Crystal & Space group & Functional & Remark & Result \\
\hline
Se3TeV2 & P-6m2, no. 187 & rev-vdW-DF2 & - & volume of the unit cell (12 atoms) 254.2 Å³ \\
tephroite (dimanganese silicate) & - & r²SCAN+U, at 300 K with vibrations & - & conventional cell volume (Z = 4) 329.6 Å³ \\
Al3Co3NbTa & P4mm, no. 99 & MACE-MPA-0 (machine-learned potential) & - & unit cell volume 111.5 Å³; number of formula units Z 1; volume per atom 13.94 Å³ \\
AlGe2 & I41/amd, no. 141 & DFT-r2SCAN & - & conventional cell volume (Z = 4) 282.0 Å³ \\
Ca2CdLi & Fm-3m, no. 225 & DFT-r2SCAN & - & unit cell volume (Z = 4) 464.6 Å³ \\
Al5Zn2 & C2/m, no. 12 & DFT-PBE & - & volume of the conventional unit cell 226.9 Å³; number of formula units Z 2 \\
oxygen & C2/m, no. 12 & HSE06+D3(BJ) & - & conventional cell volume 214.7 Å³; number of atoms in the cell 16 \\
HfO9Sr3TiZr & Amm2, no. 38 & RPBE & - & volume of the unit cell (Z = 2) 420.6 Å³ \\
B6CuSe2 & C2/c, no. 15 & DFT-r2SCAN & - & unit cell volume 902.2 Å³; number of atoms in the cell 72 \\
thallium gallium ditelluride & I4/mcm, no. 140 & r²SCAN+rVV10 & - & unit cell volume 492.5 Å³; number of formula units Z 4 \\
AsMgPSi & I212121, no. 24 & DFT-PBEsol & - & cell volume V 351.7 Å³; number of atoms in the cell 16 \\
C8Si5Ta3 & P3m1, no. 156 & DFT-r2SCAN & - & volume of the unit cell (Z = 1) 189.0 Å³ \\
Al3As5B2 & Imm2, no. 44 & r²SCAN+rVV10 & - & volume of the conventional unit cell 376.9 Å³; number of formula units Z 2 \\
BiSbSi2O7 & C2 & vdW-DF-C09 & doubtful: it relaxed to a cell whose proportions differ from the given one's by over 8% & cell volume V (22 atoms) 294.7 Å³ \\
InGa2As2Sb & Cm & MACE-MPA-0 (machine-learned potential) & - & cell volume V (24 atoms) 669.4 Å³; volume per atom 27.89 Å³ \\
gallium orthoniobate & F-43m, no. 216 & DFT-r2SCAN & - & volume of the conventional unit cell (24 atoms) 599.3 Å³ \\
Au2CTa2 & P-3m1, no. 164 & DFT-r2SCAN & - & volume of the unit cell 77.30 Å³; number of atoms in the cell 5; volume per atom 15.46 Å³ \\
BC2ClF12O2 & P1, no. 1 & r²SCAN+rVV10 & - & unit cell volume 239.6 Å³; number of formula units Z 1 \\
Hf2ON2 & I4/mmm & DFT-r2SCAN & - & unit-cell volume 172.9 Å³; number of formula units Z 2; volume per atom 17.29 Å³ \\
Ca3ZrCAs2 & P-6m2 & DFT-PBEsol & - & cell volume (Z = 1) 166.0 Å³ \\
barium aluminum tantalate & Fm-3m, no. 225 & DFT-r2SCAN & - & cell volume V (40 atoms) 507.0 Å³ \\
MoOS & F-43m, no. 216 & SevenNet-0 (machine-learned potential) & - & cell volume V 160.0 Å³; number of formula units Z 4; volume per atom 13.33 Å³ \\
CuF4Tl & I4/mcm, no. 140 & DFT-r2SCAN & - & cell volume (Z = 4) 329.5 Å³; volume per atom 13.73 Å³ \\
α-NaFeO2-type potassium bismuth disulfide & - & DFT-r2SCAN & - & cell volume (hexagonal axes) 327.4 Å³; number of formula units Z 3 \\
AuMn2Ni4Pd & Pmmm, no. 47 & MACE-MPA-0 (machine-learned potential) & - & unit cell volume 104.8 Å³; number of formula units Z 1 \\
MoTi8 & I4/mmm, no. 139 & PET-OMat-S (machine-learned potential) & - & unit cell volume (Z = 2) 307.1 Å³; volume per atom 17.06 Å³ \\
BCu6Sn2 & Fm-3m, no. 225 & PET-OMat-S (machine-learned potential) & - & cell volume V (36 atoms) 503.7 Å³ \\
CaGaGeRh3 & P-6m2, no. 187 & HISS+SOC & - & volume of the conventional unit cell 101.5 Å³; number of formula units Z 1; volume per atom 16.92 Å³ \\
Na2Te3 & Immm, no. 71 & r²SCAN+rVV10 & - & cell volume 303.5 Å³; number of formula units Z 2 \\
fluorite cadmium difluoride & - & DFT-PBEsol & - & unit cell volume (12 atoms) 158.3 Å³ \\
Ge3Mo5 & P63/mcm, no. 193 & rev-vdW-DF2 & - & conventional cell volume (16 atoms) 244.2 Å³ \\
Ba2O11Te2V2 & P21/m, no. 11 & DFT-r2SCAN & - & unit cell volume 555.6 Å³; number of formula units Z 2; volume per atom 16.34 Å³ \\